ErScO2Te in P21/m
functional: DFT (r2SCAN)
volume of the unit cell: 183.4 Å³
number of atoms in the cell: 10

Sr2TiBiO6 in Fm-3m, no. 225
functional: DFT (PBEsol)
volume of the unit cell: 554.2 Å³
number of formula units Z: 4